Formula  Symmetry  Theory  Hole self-trapping energy [eV]  Depth of the self-trapped hole's level [eV]
elpasolite caesium sodium bismuth chloride  -  r²SCAN+rVV10  0.63  1.46
RbAlF4  P4/mbm  r2SCAN  1.69  4.49
double perovskite strontium aluminum niobate  -  r2SCAN  0.22  1.07
CuGaCl4  P222, orthorhombic  r2SCAN  0.50  0.98
potassium pentafluorobismuthate(III)  Cmcm, orthorhombic  r2SCAN  1.35  3.04
Cs2PdF6  Fm-3m, cubic  r2SCAN  0.88  1.87
PON  P-4  r2SCAN  0.75  1.76
CsBiO2  C2/c, monoclinic  r2SCAN  0.33  0.86
thallium(I) hexafluoroantimonate  R-3, rhombohedral  r²SCAN+rVV10  0.95  2.46
rhombohedral sodium hexafluoroarsenate(V)  R-3, rhombohedral  r2SCAN  1.82  4.56
KInO2  R-3m, rhombohedral  r2SCAN  0.46  1.37